Simulation summary

r2SCAN predicts that the dysprosium nickel copper silicide DyNiCuSi2 in #129 has a conventional cell volume (10 atoms) of 150.7 Å³. PBEsol predicts that cubic scandium sesquioxide in #206 has a unit cell volume (80 atoms) of 937.6 Å³ and a volume per atom of 11.72 Å³. MACE-MPA-0 (machine-learned potential) gives intermetallic Sc3Pd2Cu in #164 a cell volume (12 atoms) of 215.2 Å³. PBE gives Sn2Cu in Fm-3m a unit cell volume (Z = 4) of 276.7 Å³ and a volume per atom of 23.06 Å³. r²SCAN+U+rVV10 predicts that the francium lithium chromium chloride Fr2LiCrCl6 in #164 has a unit cell volume (10 atoms) of 271.4 Å³. PET-MAD-S 1.6 (machine-learned potential) gives GeSi5 in #44 a cell volume of 246.7 Å³ and a number of formula units Z of 2. LDA gives Cd5S3Te2 in #119 a unit cell volume (20 atoms) of 555.7 Å³. r2SCAN gives LiCd2(SeO3)2(OH) in P21/c a cell volume V of 687.4 Å³ and a number of formula units Z of 4. r2SCAN gives MoGeSi in #129 a volume of the unit cell of 85.26 Å³, a number of atoms in the cell of 6 and a volume per atom of 14.21 Å³. MACE-MPA-0+D3(BJ) (machine-learned potential) predicts that α-cristobalite silicon(IV) oxide has a unit cell volume (Z = 4) of 168.1 Å³. PET-OMat-S (machine-learned potential) gives the sodium holmium chloride Na3HoCl6 in #14 a volume of the conventional unit cell (Z = 2) of 520.4 Å³ and a volume per atom of 26.02 Å³. EAM (force field) gives intermetallic TaPd2Ni in #123 (remark: doubtful: it relaxed to a cell whose proportions differ from the given one's by over 8%) a unit cell volume of 58.67 Å³ and a number of atoms in the cell of 4. PBEsol predicts that Na2LaTlI6 in R3 has a unit cell volume (hexagonal axes) of 1248 Å³ and a number of atoms in the cell of 30. r²SCAN+rVV10 gives KErTe4 in P4/nbm a unit cell volume of 396.4 Å³ and a number of atoms in the cell of 12. PBE0 gives Li2BeOF2 in #160 a cell volume V (hexagonal axes, 72 atoms) of 540.0 Å³. r2SCAN gives Cu2CdSiTe2S2 in #5 a cell volume V (16 atoms) of 371.5 Å³.